Computed values

Q: What does MACE-MPA-0 (machine-learned potential) give for SrPbO2 in Pma2, #28?
A: The formation energy from the elements is -2.02 eV/atom.

Q: What does DFT (PBEsol) give for Li2CN2 in I4/mmm, #139?
A: The formation energy from the elements is -0.72 eV/atom.